DFT results

Compound & Symmetry & Method & Result \\
\hline
KCN & R-3m & HSE & net magnetic moment per f.u. 0.00 μB \\
ScNiP & Pnma & r²SCAN & net moment 0.00 μB/formula unit \\
Mg3As2O8 & P4_332 & HSE & net magnetic moment 0.00 μB/formula unit \\
NaCs2 & P-3m1 & r²SCAN+rVV10 & total magnetic moment per formula unit 0.13 μB \\